Computed values

When BaLu₂O₄ (#227) is calculated with r²SCAN, the rms atomic displacement of barium per Cartesian direction at 0 K is 0.036 angstrom, the rms atomic displacement of lutetium per Cartesian direction at 0 K is 0.030 angstrom and the rms atomic displacement of oxygen per Cartesian direction at 0 K is 0.057 angstrom.
When Mg₃Ti₂Al₁₈ (#227) is calculated with r²SCAN, the rms atomic displacement of magnesium per Cartesian direction at 0 K is 0.067 angstrom, the rms atomic displacement of titanium per Cartesian direction at 0 K is 0.037 angstrom and the rms atomic displacement of aluminum per Cartesian direction at 0 K is 0.055 angstrom.
When Mg₃Cr₂Si₃O₁₂ (#230) is calculated with r2SCAN+U, the rms atomic displacement of magnesium per Cartesian direction at 0 K is 0.061 angstrom, the rms atomic displacement of chromium per Cartesian direction at 0 K is 0.035 angstrom, the rms atomic displacement of silicon per Cartesian direction at 0 K is 0.039 angstrom and the rms atomic displacement of oxygen per Cartesian direction at 0 K is 0.054 angstrom.
We ran r2SCAN+rVV10 on ZrSeS (#11) and found that its rms atomic displacement of zirconium per Cartesian direction at 0 K is 0.041 angstrom, its rms atomic displacement of selenium per Cartesian direction at 0 K is 0.041 angstrom and its rms atomic displacement of sulfur per Cartesian direction at 0 K is 0.050 angstrom.
We ran r²SCAN on Ba₃ZrNb₂O₉ (#164) and found that its rms atomic displacement of barium per Cartesian direction at 0 K is 0.036 angstrom, its rms atomic displacement of zirconium per Cartesian direction at 0 K is 0.031 angstrom, its rms atomic displacement of niobium per Cartesian direction at 0 K is 0.030 angstrom and its rms atomic displacement of oxygen per Cartesian direction at 0 K is 0.058 angstrom.
When GeAsTe3 (P-31m) is calculated with r2SCAN+rVV10, the rms atomic displacement of germanium per Cartesian direction at 0 K is 0.045 angstrom, the rms atomic displacement of arsenic per Cartesian direction at 0 K is 0.054 angstrom and the rms atomic displacement of tellurium per Cartesian direction at 0 K is 0.044 angstrom.
When Ba₃Y₂F₁₂ (#127) is calculated with r²SCAN, the rms atomic displacement of barium per Cartesian direction at 0 K is 0.039 angstrom, the rms atomic displacement of yttrium per Cartesian direction at 0 K is 0.039 angstrom and the rms atomic displacement of fluorine per Cartesian direction at 0 K is 0.067 angstrom.
We ran r2SCAN+rVV10 on ordered In₀.₈₇₅Al₀.₁₂₅P (#216) and found that its rms atomic displacement of indium per Cartesian direction at 0 K is 0.041 angstrom, its rms atomic displacement of aluminum per Cartesian direction at 0 K is 0.053 angstrom and its rms atomic displacement of phosphorus per Cartesian direction at 0 K is 0.049 angstrom.
We ran r²SCAN on CoP2 (P21/c) and found that its rms atomic displacement of cobalt per Cartesian direction at 0 K is 0.033 angstrom and its rms atomic displacement of phosphorus per Cartesian direction at 0 K is 0.042 angstrom.
When LaI₃ (#63) is calculated with r2SCAN+rVV10, the rms atomic displacement of lanthanum per Cartesian direction at 0 K is 0.040 angstrom and the rms atomic displacement of iodine per Cartesian direction at 0 K is 0.044 angstrom.
We ran r²SCAN on FeAsS (#14) and found that its rms atomic displacement of iron per Cartesian direction at 0 K is 0.034 angstrom, its rms atomic displacement of arsenic per Cartesian direction at 0 K is 0.035 angstrom and its rms atomic displacement of sulfur per Cartesian direction at 0 K is 0.041 angstrom.
When hexagonal Ga₂S₃ (#169) is calculated with r²SCAN, the rms atomic displacement of gallium per Cartesian direction at 0 K is 0.044 angstrom and the rms atomic displacement of sulfur per Cartesian direction at 0 K is 0.053 angstrom.
We ran r2SCAN+rVV10 on V₄S₉Br₄ (#129) and found that its rms atomic displacement of vanadium per Cartesian direction at 0 K is 0.044 angstrom, its rms atomic displacement of sulfur per Cartesian direction at 0 K is 0.056 angstrom and its rms atomic displacement of bromine per Cartesian direction at 0 K is 0.048 angstrom.
We ran r2SCAN+U on LiFeCr₄O₈ (#216) and found that its rms atomic displacement of lithium per Cartesian direction at 0 K is 0.078 angstrom, its rms atomic displacement of iron per Cartesian direction at 0 K is 0.038 angstrom, its rms atomic displacement of chromium per Cartesian direction at 0 K is 0.036 angstrom and its rms atomic displacement of oxygen per Cartesian direction at 0 K is 0.050 angstrom.
We ran r²SCAN on Cs2AgF4 (Cmce) and found that its rms atomic displacement of cesium per Cartesian direction at 0 K is 0.048 angstrom, its rms atomic displacement of silver per Cartesian direction at 0 K is 0.040 angstrom and its rms atomic displacement of fluorine per Cartesian direction at 0 K is 0.077 angstrom.
When FeIn2PuO8 (Cmmm) is calculated with r2SCAN+U, the rms atomic displacement of iron per Cartesian direction at 0 K is 0.045 angstrom, the rms atomic displacement of indium per Cartesian direction at 0 K is 0.033 angstrom, the rms atomic displacement of plutonium per Cartesian direction at 0 K is 0.024 angstrom and the rms atomic displacement of oxygen per Cartesian direction at 0 K is 0.058 angstrom.